Computed values

r2SCAN+rVV10 with HSE06 band edges run on Pnma LaRhO3(100) on Cmc21 HfGeTe4(010) finished: valence band offset of LaRhO3 with respect to HfGeTe4 = -1.05 eV, conduction band offset of LaRhO3 with respect to HfGeTe4 = 0.44 eV
r2SCAN+rVV10 with HSE06 band edges run on stannite silver zinc tin sulfide (110) on top of rhombohedral Ba3Nb2O8 (01-12) finished: valence band offset of Ag2ZnSnS4 with respect to Ba3Nb2O8 = 1.11 eV, conduction band offset of Ag2ZnSnS4 with respect to Ba3Nb2O8 = -3.76 eV